We ran DFT (r2SCAN) on HgSO4 (space group Pmn21) and found that its clamped-ion dielectric permittivity ε(∞) is 3.58, its vibrational part of the static dielectric constant is 8.50, its refractive index is 1.89, its birefringence is 0.128, its reflectance R (hν < Eg) is 0.095 and its electronic polarizability volume is 8.51 Å³ per formula unit. Measurements on it find a refractive index of 1.81 (at 589 nm, middle principal value).
When Pd substituting for Co (8-fold site) in Ru3Co3Ni2Al4 (space group P2/m) (16.7% Pd) is calculated with DFT (PBEsol) (remark: doubtful), the net spin magnetisation per cell is 3.172 Bohr magnetons.
When Ca₂NH (space group Fd3̄m) is calculated with DFT (r2SCAN), the electron band mass is 1.60 m_e.
When Cs₂ZrAs₂O₈ (space group P3̄) is calculated with DFT (r2SCAN), the mean Cs Bader volume is 36.4 Å^3, the mean Zr Bader volume is 10.1 Å^3, the mean As Bader volume is 7.6 Å^3 and the mean O Bader volume is 17.6 Å^3.
When the scandium titanium tin carbide Sc₄Ti₂Sn₃C₃ (space group C2/c) is calculated with DFT (r2SCAN), the formation energy from the elements is -0.80 eV/atom.
When the Rh(111)/calcite-structured MgCO₃(101̄4) interface is calculated with r²SCAN+rVV10 with HSE06 band edges, the n-SBH is 3.03 eV.
We ran DFT (r2SCAN) on the Y-Al-Sn compound YAlSn₂ (space group P4/mmm) and found that its modulus of rigidity (G) is 27.7 GPa, its tensile modulus is 73.0 GPa, its Poisson's ratio is 0.32, its ρ is 6.20 g cm⁻³, its B is 66.9 GPa and its universal anisotropy is 0.48.
When Mg on Al's site in Ca3Al2N4 (space group C2/c) is calculated with r²SCAN with HSE06 band edges (remark: further charges may be stable), the acceptor ionization energy (0/-) is 0.75 eV and the transition level ε(0/-) measured down from the CBM is 3.00 eV.
We ran DFT (r2SCAN) on ZnAu3 (space group Pm-3m) and found that its ρ is 16.35 g cm⁻³, its average nearest-neighbour interatomic distance is 2.867 Å, its unit-cell parameter a is 4.055 Å and its Au-site bond length averaged over the 12 nearest neighbours is 2.867 Å.
We ran r²SCAN+rVV10 on the barium silver telluride Ba₂Ag₂Te₃ (space group C2/m) and found that its elastic constant C46 is -0.1 GPa.
We ran DFT (r2SCAN) on LiBC (space group P6₃/mmc) and found that its electric field gradient Vzz at Li is -0.08 ×10²¹ V/m², its EFG asymmetry parameter η at the Li site is 0.00, its magnitude of the Li quadrupole coupling constant is 0.077 MHz, its highest-frequency Li NQR line is 0.038 MHz, its electric field gradient Vzz at B is 2.90 ×10²¹ V/m² and its EFG asymmetry parameter η at the B site is 0.00.
We ran hybrid DFT (HSE06) on ordered Bi₂Te₂.₅Se₀.₅ (space group R3̄m) and found that its calculated band gap Eg is 0.71 eV.
When the neodymium telluride NdTe₃ (space group Cmcm) is calculated with r²SCAN+rVV10, the barrier height for layer gliding is 3.94 meV Å⁻² and the interlayer slip barrier (harder-to-shear interface if there are two) is 3.94 meV Å⁻².
When Hf₀.₆₅Mg₀.₂₇Sr₀.₀₈OxNy glass (N/(N+O) = 0.06) is calculated with r²SCAN+rVV10 (remark: a learned potential made the glass; this method failed its lab check; its conductivities tend to be low), the κAF at 100 K is 0.387 W m-1 K-1, the κAF at 150 K is 0.535 W m-1 K-1, the κAF at 200 K is 0.647 W m-1 K-1, the κAF at 250 K is 0.728 W m-1 K-1, the κAF at 400 K is 0.856 W m-1 K-1 and the κAF at 500 K is 0.895 W m-1 K-1.
We ran r²SCAN + SOC on valence-band holes in strontium tin oxide Sr₃Sn₂O₇ (space group I4/mmm) and found that its (S²σ/τ)_max at T = 300 K is 8.6 ×10¹⁰ W/(m K² s), its (S²σ/τ)_max at T = 600 K is 22 ×10¹⁰ W/(m K² s) and its (S²σ/τ)_max at T = 900 K is 31 ×10¹⁰ W/(m K² s).
We ran r²SCAN+rVV10 on C₁₈H₁₄Cl₂CoN₂ (space group P2/c) and found that its electron effective mass along a direction 3° from the reciprocal axis c* is 37 m_e.
When electrons in BaGa2O3S (space group Imm2) is calculated with HSE06 + SOC, the thermoelectric power at 900 K and a carrier density of 1e+18 cm⁻³ is -504 uV/K, the thermoelectric power at 900 K and a carrier density of 1e+19 cm⁻³ is -308 uV/K and the thermoelectric power at 900 K and a carrier density of 1e+20 cm⁻³ is -134 uV/K.
When Ta2VB6 (space group P6/mmm) is calculated with DFT (r2SCAN), the ħω_p is 5.99 eV, the √⟨v_F²⟩ is 6.13 ×10⁵ m/s, the ρ·λ is 8.90 ×10⁻¹⁶ Ω m², the smallest principal plasma frequency is 5.41 eV, the Drude plasma energy (maximum over directions) is 6.26 eV and the ρ × λ (best axis) is 8.16 ×10⁻¹⁶ Ω m².
When the gold aluminum selenide AuAlSe₂ (space group P4₂/m) is calculated with vdW-DF2, the lowest q = 0 optical phonon frequency ν_opt (minus sign if imaginary) is 40.43 cm⁻¹.
When Al₀.₅B₀.₅O₀.₃₃N₀.₇₈ in contact with 4H-SiC is calculated with r²SCAN with hybrid band edges (remark: a learned potential made the glass; this method failed a lab check: barrier for electrons), the electron barrier height is 0.863 eV.
We ran vdW-DF-cx on thortveitite-type In₂Ge₂O₇ ((100) biaxial strain, ε = -2.4%) and found that its calculated band gap Eg is 1.74 eV. As measured, unstrained In2Ge2O7 (C2/m) has a band gap of 4.43 eV.
When N substituting for O in a sheet of TeO3 (1 in 24) is calculated with DFT (PBEsol), the electron affinity is 7.62 eV.
When AuCu3-type YSn3 (space group Pm-3m) is calculated with HSE12s, the mean atomic volume is 25.8 Å3/atom.
When a random alloy of CuGa0.375B0.625Se2 (space group I-42d) is calculated with hybrid DFT (HSE06), the bandgap calculated with spin–orbit coupling (SOC) is 2.20 eV.